When Sr2Mg17 in P63/mmc (at a temperature of 300 K) is calculated with DFT (r2SCAN), the median free path (heat carriers) is 27 nm, the median speed (heat carriers) is 3.1 km/s and the median lifetime (heat carriers) is 7.8 ps.